Computed values

With r2SCAN+rVV10, we obtain for P4/mmm Sr2Nb5O9(001) on Pnma SrHfO3(010) a minimum distance across the interface d_min of 2.07 angstrom and an interfacial dipole of -0.313 eV.
Calculations on BiSe2(100) deposited on CsF(100) with r2SCAN+rVV10 yield a minimum distance across the interface d_min of 2.31 angstrom.